Calculated properties

Calculations on the (001) facet of Zr(SO4)2 (Pnma) (terminated by half a plane of O, with O, SO2, O, Zr, S, O, 2 O, 2 O, O, S, Zr, O, SO2, O and 2 O beneath) with r²SCAN yield a depth of empty surface states below the conduction band minimum of 0.17 eV and a tensile surface stress τ averaged over in-plane directions of 1.2 N/m.
Calculations on the (110) facet of Ag2Cu2TeO6 (C2/m) (Cu-terminated, with 2 O beneath) with r²SCAN yield a depth of empty surface states below the conduction band minimum of 0.36 eV and a tensile surface stress τ averaged over in-plane directions of -0.5 N/m.
Calculations on the (11-1) surface of BaCaCuO3 (C2/m) (ending in Ba over O) with r²SCAN yield a depth of empty surface states below the conduction band minimum of 0.40 eV and a tensile surface stress τ averaged over in-plane directions of 1.7 N/m.
With r²SCAN, we obtain for the (010) surface of CuAlTeS (Cc) (ending in Al over TeS) a depth of empty surface states below the conduction band minimum of 0.43 eV and a tensile surface stress τ averaged over in-plane directions of 0.4 N/m.
With r²SCAN+U, we obtain for the (0001) facet of BaNi2(PO4)2 (R-3) (terminated by half a plane of Ba, with O beneath) a depth of empty surface states below the conduction band minimum of 0.11 eV and a tensile surface stress τ averaged over in-plane directions of -0.3 N/m.
Calculations on the (100) facet of Na6Be8O11 (P-1) (terminated by 2 Be, with Be beneath) with r²SCAN yield a depth of empty surface states below the conduction band minimum of 0.42 eV and a tensile surface stress τ averaged over in-plane directions of -0.7 N/m.
With r²SCAN, we obtain for the (105) facet of Ba3In2O5F2 (I4/mmm) (terminated by half a plane of BaIn2O2, with Ba beneath) a depth of empty surface states below the conduction band minimum of 1.42 eV and a tensile surface stress τ averaged over in-plane directions of 0.9 N/m.